Simulation summary

r²SCAN predicts that Ca2Pm3Tl4 (space group P-3m1) has a Fermi-level density of states g(EF) in the presence of SOC of 0.62 per eV per atom. r²SCAN predicts that FeNiPt (space group Amm2) has a Fermi-level density of states g(EF) in the presence of SOC of 0.60 per eV per atom and a cohesive energy including spin-orbit coupling of 5.00 eV/atom.